Computed values

crystal & space group & case & expt. & functional & remark & result \\
\hline
rhombohedral MgScAu4Al2 & R-3m, #166 & - & - & r2SCAN meta-GGA & - & DOS near EF (about ±0.4 eV) 0.357 states/eV per atom \\
C4H8Br2CdO4Pb2 & P-1 & - & - & r2SCAN+rVV10 & - & elastic tensor component C45 3.3 GPa; elastic tensor component C46 1.4 GPa; elastic tensor component C56 0.5 GPa \\
chalcopyrite BeSiP2 & - & Si-site As (AsSi) & - & r2SCAN with HSE06 band edges & - & emission bandwidth at 300 K for hole capture by a center of charge 0 0.23 eV \\
HfSi contact to β-Ga2O3(001) & - & - & - & r2SCAN meta-GGA & - & energy per unit interface area -1.73 J m⁻² \\
CaTiF5 & C2/c & - & - & r2SCAN+U & - & average atomic basin volume of calcium from Bader analysis 11.8 Å³; average atomic basin volume of titanium from Bader analysis 8.3 Å³; average atomic basin volume of fluorine from Bader analysis 16.6 Å³ \\
tetragonal NiCuZnGa & P4mm, #99 & - & - & r2SCAN meta-GGA & - & absorptive part of the interband relative permittivity at 3 eV 12; absorptive part of the interband relative permittivity at 5 eV 9.7 \\
IrN2 & P21/c & - & - & r2SCAN + SOC & The undoped crystal's own electrons and holes change the coefficient by 10 μV/K or more up to 10¹⁹ per cm³ at 600 K and up to 10²⁰ at 900 K, and the second set's often at heavier doping and lower temperature too. Those values hang on the gap, and on giving electrons and holes the same relaxation time. r2SCAN usually makes a gap too narrow. HSE06 gives these bands a gap of 1.10 eV & 300 K thermoelectric power (TEP) without doping 402 μV K⁻¹; 600 K thermoelectric power (TEP) without doping 258 μV K⁻¹; 900 K thermoelectric power (TEP) without doping 197 μV K⁻¹ \\
rhombohedral Mn3CrSe8 & R-3m, #166 & - & - & HSE06 hybrid DFT & - & calculated E_gap 0.00 eV \\
orthorhombic BaSr2O3 & Immm, #71 & - & - & MS1 & - & formation energy from the elements -2.60 eV/atom \\
zinc-blende indium monoarsenide & F-43m, #216 & - & shear modulus 28 GPa, Young's modulus 76 GPa (polycrystal), Poisson's ratio 0.28 (polycrystal), C11 83.3 GPa (cubic, 298 K), C12 45.3 GPa (single crystal, 300 K) & r2SCAN+D3 & - & isotropic modulus of rigidity 29.0 GPa; isotropic modulus of elasticity E 75.0 GPa; orientation-averaged Poisson's ratio 0.291; C11 84.7 GPa; C12 47.4 GPa; C13 47.4 GPa \\
orthorhombic V2N (divanadium nitride) & Pbcn, #60 & - & - & r2SCAN meta-GGA & - & CIE L* 81; CIE 1976 a* coordinate 0.00; CIELAB yellow-blue coordinate b* 2; C*ab 2 \\
MgGa2SnAs4 & I-42m & - & - & EV93 & - & me* 0.07 m₀ \\
Ru(0001) on IrO2(101) (rutile structure) & - & - & - & r2SCAN+rVV10 & this method failed its lab check & W_sep 3.44 J m⁻²; work of adhesion (lesser of the work of separation and twice the metal surface energy) 3.44 J m⁻²; angle of contact 87 ° \\
tetragonal CuCd2InS4 & I-42m, #121 & (101) slab & - & r2SCAN meta-GGA & - & surface energy per unit area 0.52 J m⁻² \\
tetragonal MgPt2Ni & P4/mmm, #123 & ferromagnetic order & - & DFT (PBEsol) & - & net magnetization 0.19 Bohr magnetons per atom \\
InAlSTe & Pm & +1% biaxial strain in the (001) plane & - & WC & - & calculated minimum direct band gap 1.302 eV \\
orthorhombic KAlZr2O6 & Pmmm, #47 & - & - & HSE06@PBE & - & calculated minimum direct band gap 4.028 eV \\
orthorhombic Ho3Cu4Sn4 & Immm, #71 & - & - & r2SCAN meta-GGA & - & absorption cross section per unit volume of a small sphere in water from 400 to 700 nm 12 μm²/μm³; absorption cross section per unit volume of a small sphere in water from 700 to 1350 nm 4.9 μm²/μm³ \\
Ca5MgSe6 & C2/m & - & - & r2SCAN+rVV10 & - & Se rms displacement from equilibrium along a, ⟨u_a²⟩^(1/2), at 298 K 0.091 Å; r.m.s. amplitude of vibration of selenium parallel to the b axis at 298 K 0.090 Å; Se c-axis RMS displacement at 298 K 0.091 Å \\
orthorhombic GdScO3 (gadolinium scandium oxide) & Pnma, #62 & - & - & r2SCAN meta-GGA & - & electron effective mass me* along the b direction 4.5 m₀; electron effective mass along a 4.8 m₀; c-axis electron effective mass 7.8 m₀ \\
Heusler Rh2MnSn & Fm-3m, #225 & - & saturation moment per atom 0.775 μB (L21, spontaneous magnetisation at 4.2 or 5 K) & B3LYP & - & net magnetization 1.28 Bohr magnetons per atom \\
orthorhombic Sc2Au & Pnma, #62 & (112) slab & - & r2SCAN meta-GGA & - & surface energy per unit area 1.49 J m⁻² \\
orthorhombic ZrAgAl & Pnma, #62 & - & - & r2SCAN meta-GGA & - & resistivity × MFP, worst axis 44.1 ×10⁻¹⁶ Ω m² \\
monoclinic K3NdHo2S6 & C2/m, #12 & - & - & HSE06 hybrid DFT & 4f levels left out & calculated E_gap 3.19 eV \\
monoclinic Mg3Te2Se & Cc, #9 & Se-site F (FSe) & - & r2SCAN+rVV10 with HSE06 band edges & - & (+1/0) defect level above the top of the valence band 2.32 eV; (+1/0) defect level below the bottom of the conduction band 0.88 eV; (0/−1) defect level above the top of the valence band 2.54 eV; (0/−1) defect level below the bottom of the conduction band 0.67 eV \\
triclinic Sc4Zr3O12 (scandium zirconate) & P1, #1 & - & - & r2SCAN meta-GGA & - & shear elastic modulus 80.5 GPa; elastic modulus 212 GPa; transverse contraction ratio 0.32; crystal density 4.81 g/cm^3; bulk modulus B 193 GPa; universal anisotropic index 0.61 \\
monoclinic CaCo3(P2O7)2 & P21/c, #14 & - & - & r2SCAN+U & - & highest spin moment in any atom-centred sphere 2.64 μB; average spin splitting in the highest 1 eV of occupied states 0.014 eV; avg. spin splitting (CBM to CBM + 1 eV) 0.002 eV; energy of the most stable non-altermagnetic spin configuration with respect to the most stable altermagnetic one 1.1 meV per magnetic atom \\
Sc5GeSeS4 & C2/m & +3.6% biaxial strain in the (010) plane & - & r2SCAN meta-GGA & - & lattice parameter along the a axis 12.33 Å; cell length b 5.202 Å; lattice parameter c 7.789 Å; crystal density 3.537 g/cm^3; nearest-neighbor distance averaged over all atoms 2.614 Å; minimum first-shell coordination distance d_min of Se 2.699 Å \\
Ti4Al3 & P6/mmm & +1.5% shear strain between [1-100] and [0001] & - & r2SCAN meta-GGA & - & calculated E_gap 0.00 eV \\
CoB(001) on top of Mo2GaC(0001) & - & - & - & r2SCAN+rVV10 & - & W_sep 6.24 J m⁻²; minimum atom–atom distance between film and substrate 2.36 Å; ΔΦ (CoB relative to Mo2GaC) 0.43 eV \\
CoSnSe3 & P21/m & - & - & r2SCAN+rVV10 & - & absorptive part of the interband relative permittivity at 0.5 eV 9.6; absorptive part of the interband relative permittivity at 0.75 eV 8.1; absorptive part of the interband relative permittivity at 1 eV 16; absorptive part of the interband relative permittivity at 1.25 eV 26; absorptive part of the interband relative permittivity at 1.5 eV 19; absorptive part of the interband relative permittivity at 2 eV 20 \\
trigonal Zr3S3Se2Te & P3m1, #156 & (0001) biaxial strain, ε = -0.8% & - & r2SCAN+D3(BJ) & - & DOS near EF (about ±0.2 eV) 0.180 states/eV per atom; strain energy Es 1.333 meV/atom; avg. in-plane stress (+ = tension) -1.010 GPa \\